1. wurtzite ZnO (P63mc), C on Zn's site, in the growth that favours it most: r2SCAN with HSE06 band edges (remark: further charges may be stable) defect formation energy ΔHD,q (q = 0, EF = EV) 4.01 eV
2. monoclinic ordered TaSi0.5Ge1.5 (Cm, #8): SCAN (remark: doubtful: it includes the strain energy of another functional's geometry) formation enthalpy -0.23 eV/atom
3. tetragonal Ru4Rh4Pt (I4/mmm, #139): DFT-r2SCAN ε″ (interband, 0.5 eV) 320, ε″ (interband, 0.75 eV) 176, ε″ (interband, 1 eV) 109, ε″ (interband, 1.25 eV) 73, ε″ (interband, 1.5 eV) 58, ε″ (interband, 2 eV) 38
4. Fe12Ge3As2 (R32): DFT-r2SCAN distance between the nearest iron and germanium atoms 2.41 Å, distance between the nearest iron and arsenic atoms 2.44 Å, Fe–Fe nearest-neighbor distance 2.49 Å
5. trigonal ordered Sn0.5Ge0.5C2 (P3m1, #156): PET-OMAD-S (machine-learned potential) (remark: without LO-TO splitting) highest optical phonon frequency at Γ 1224 1/cm
6. tetragonal ordered Nb0.75Ta0.25Mo (P4/mmm, #123): MACE-MPA-0 (machine-learned potential) lowest optical phonon frequency at Γ (imaginary shown as negative) 53.05 1/cm
7. AcOsSi2 (P21/m): DFT-r2SCAN EFG tensor eigenvalue Vzz for Ac -4.03 ×10²¹ V/m², asymmetry parameter of the electric field gradient at Ac 0.78
8. tetragonal Al2SiTe (I-42d, #122): r2SCAN+rVV10 and r2SCAN highest thickness-shear piezoelectric coupling K² 0.6 %, thin-film piezo coefficient e31f (max.) 0.17 C/m2, highest piezoelectric harvester figure of merit 0.3 GPa
9. cubic V6FePt (Pm-3, #200): DFT-r2SCAN average volume per atom 13.2 Å³/atom
10. monoclinic C13H7F4N (Pc, #7): DFT-HSE06 calculated smallest direct band-gap energy Eg,dir 3.15 eV, bandgap calculated with spin–orbit coupling (SOC) 3.09 eV
11. monoclinic CoMn4O8 (C2/m, #12), at 600 K: r2SCAN+U phonon frequency below which 50% of the heat is carried 97 1/cm, phonon frequency below which 90% of the heat is carried 329 1/cm
12. Y2Br2Cl (C2/m): r2SCAN+rVV10 distance between the nearest yttrium and chlorine atoms 2.73 Å, distance between the nearest yttrium and bromine atoms 2.85 Å
13. orthorhombic ZnAlAsSe (Pmm2, #25): DFT-HSE06 calculated smallest direct band-gap energy Eg,dir 1.91 eV
14. orthorhombic ordered BaMgSe0.5S1.5 (Pmm2, #25), -1% uniaxial strain along [001]: DD-r2SCANH calculated bandgap energy 3.81 eV
15. ErPt2 on CdZnTe2(110): DFT-r2SCAN interface energy 0.26 J/m²
16. tetragonal KLi2AsO4 (I-42m, #121): DFT-r2SCAN effective mass of holes in the a–b plane 4.2 m_e, hole effective mass along the c axis 8.0 m_e